r2SCAN predicts that IrAsS [Pca21] (remark: signs depend on the cell's orientation) has an electrons' part of the Pockels coefficient (r33) of 0.10 pm/V, an electrons' part of the Pockels coefficient (r23) of 0.13 pm/V, an electrons' part of the Pockels coefficient (r42) of 0.13 pm/V, an electrons' part of the Pockels coefficient (r13) of 0.00 pm/V and an electrons' part of the Pockels coefficient (r51) of 0.00 pm/V.